perovskite lanthanum rhodate | r2SCAN+rVV10 | unit-cell volume (20 atoms) 248.2 Å³ | volume per atom 12.41 Å³
Fe₇Sn (space group Im-3m) | r2SCAN | unit-cell volume 205.0 Å³ | number of formula units Z 2
half-Heusler TaIrSn | HSE06 | unit-cell volume (Z = 4) 235.7 Å³
CsCd(CO3)2 (space group C2/c) | r2SCAN | unit-cell volume 613.2 Å³ | number of formula units Z 4